| formula | space group | system | method | remark | result |
|---|---|---|---|---|---|
| AlGe2Sb | I-42d | temperature: 300, mass of: Al, mass: 69.7 | Boltzmann equation in r2SCAN+rVV10, with Al's mass set to 69.7 | - | average lattice thermal conductivity at 300 K (BTE, r2SCAN) with the atomic mass of one element changed 18.75 W/m-K; phonon thermal conductivity κ_ph in the highest-κ direction at 300 K, from the Boltzmann equation with r2SCAN and a modified mass for one element 19.36 W/m-K; lowest directional κ_L at 300 K (r2SCAN, phonon BTE, mass of one element altered) 17.54 W/m-K; ratio of κ_ph along the most conductive direction to that along the least conductive at 300 K with one element assigned a different mass (Boltzmann transport, r²SCAN meta-GGA) 1.10; isotopically pure average lattice thermal conductivity at 300 K (r2SCAN, BTE, one element's mass changed) 19.31 W/m-K; mean relative phonon linewidth at 300 K (BTE, r2SCAN, one element's mass changed) 0.60 % |
| fcc Pt (100) on top of tetragonal Ba2ZrO4 (001) | - | - | r2SCAN+rVV10 | this method failed a lab check: work of separation | ideal work of separation 1.49 J m-2 |
| Fe2CoPt | P4/mmm | - | r2SCAN | - | shear modulus G 85.0 GPa; E 224 GPa; Poisson's ratio (μ) 0.32; theoretical density 12 g cm⁻³; B 206 GPa; universal anisotropy index (5G_V/G_R + K_V/K_R − 6) 1.6 |
| Mn4GeS8 | R-3m | neutral interstitial germanium (Ge(i)), 26-atom cell, μ_i = μ_i(pure element) | r2SCAN-L | doubtful: it includes the strain energy of another functional's geometry | defect formation enthalpy ΔH_f 0.58 eV |